DFT results

Compound & Symmetry & System & Theory & Remark & Result \\
\hline
orthorhombic GaCaP & No. 62 & - & r2SCAN meta-GGA & - & stiffness coefficient c11 97.5 GPa; stiffness coefficient c12 22.1 GPa; stiffness coefficient c13 43.8 GPa; stiffness coefficient c22 116 GPa; stiffness coefficient c23 40.8 GPa; stiffness coefficient c33 101 GPa \\
rhombohedral HfHgF6 & No. 148 & - & AM05 & doubtful: it relaxed to a cell whose proportions differ from the given one's by over 8% & hole effective mass m_h* harmonically averaged over directions 2.323 m_e \\
Sc2InSn3 & I41/amd & - & r2SCAN meta-GGA & - & formation energy -0.49 eV per atom \\
triclinic C12H13Fe2NO6S2 & No. 2 & - & r²SCAN+rVV10 & - & ⟨q_Bader⟩(N) -1.08 e; ⟨q_Bader⟩(H) 0.03 e; ⟨q_Bader⟩(Fe) 0.79 e; ⟨q_Bader⟩(C) 0.57 e; ⟨q_Bader⟩(O) -1.20 e; ⟨q_Bader⟩(S) -0.27 e \\
orthorhombic GaBP2 & No. 26 & neutral vacant B site, supercell size: 32 atoms & r2SCAN meta-GGA & - & average outward movement of the atoms coordinating the defect site -0.044 Å; maximum displacement of a host atom from its unrelaxed position 0.284 Å \\
triclinic Ta8Sr24O43 & No. 1 & - & r²SCAN shifted to the HSE06 gap & - & direct absorption coefficient at 589 nm 0.0099 per μm \\
LaScO3–LaxBi1−xLuO3 (x = 0.5) heterointerface grown on La0.5Bi0.5LuO3(001) & - & - & a dielectric-dependent hybrid+SOC & this method failed a lab check: barrier for electrons & CBO (La0.5Bi0.5LuO3 relative to LaScO3) -1.305 eV \\
monoclinic Sc5YN6 & No. 12 & - & r2SCAN meta-GGA & - & ε_s 63.5 \\